Simulation summary

compound & space group & expt. & method & remark & result \\
\hline
C₂₂H₂₄O₁₆Sm₂ & P1̄ & - & r2SCAN+rVV10 & 4f levels left out & energy above the hull (EAH) 113 meV per atom; crystal density 2.26 g/cm3 \\
Rb₃PuBr₆ & P2₁/c & - & r2SCAN+rVV10 & - & energy above the hull (EAH) 32 meV per atom; E_coh per atom 3.50 eV atom⁻¹; crystal density 4.21 g/cm3; ΔE_f with SOC -1.973 eV atom⁻¹ \\
MgCo4O8 & R3m & - & r2SCAN+U & - & energy above the hull (EAH) 132 meV per atom; crystal density 4.84 g/cm3 \\
Cs₂TlTiCl₆ & P1̄ & - & r2SCAN+U+rVV10 & - & energy above the hull (EAH) 13 meV per atom; crystal density 3.83 g/cm3; ΔE_f with SOC -1.946 eV atom⁻¹ \\
Ag2ThCl6 & Pnnm & - & r2SCAN+rVV10 & - & energy above the hull (EAH) 51 meV per atom; E_coh per atom 3.97 eV atom⁻¹; crystal density 4.57 g/cm3; ΔE_f with SOC -1.683 eV atom⁻¹ \\
Mg₂InSbO₆ & R3 & Mg2InSbO6 (rhombohedral Mg3TeO6 type, R-3): density = 5.43 g/cm³ (X-ray density) & r2SCAN & - & energy above the hull (EAH) 0.0 meV per atom; E_coh per atom 4.79 eV atom⁻¹; crystal density 5.65 g/cm3; ΔE_f with SOC -2.242 eV atom⁻¹ \\
NaFe(SO₄)F·2H₂O & P2₁/m & - & r2SCAN+U & - & energy above the hull (EAH) 0.0 meV per atom; crystal density 2.73 g/cm3 \\
UTe₂Cl₂ & C2/m & - & r2SCAN+rVV10 & - & energy above the hull (EAH) 54 meV per atom; E_coh per atom 4.15 eV atom⁻¹; crystal density 5.89 g/cm3; ΔE_f with SOC -1.415 eV atom⁻¹ \\
NiCoCm₂O₆ & R3̄ & - & r2SCAN+U & One compound that might be among its lowest competing phases, Co3Cm4O10 (structure by analogy, space group P2_1/c, with 68 atoms in its primitive cell), went uncalculated, so the energy above the hull may be too low & energy above the hull (EAH) 32 meV per atom \\
ThCoSb & F4̄3m & - & r2SCAN & - & energy above the hull (EAH) 46 meV per atom; E_coh per atom 5.09 eV atom⁻¹; crystal density 9.98 g/cm3; ΔE_f with SOC -0.688 eV atom⁻¹ \\
C₅H₆N₂O₂S & P1̄ & - & r2SCAN+rVV10 & - & energy above the hull (EAH) 174 meV per atom; E_coh per atom 4.76 eV atom⁻¹; crystal density 1.65 g/cm3 \\
SrZnVF₆ & P312 & - & r2SCAN+U & - & energy above the hull (EAH) 32 meV per atom; crystal density 4.04 g/cm3 \\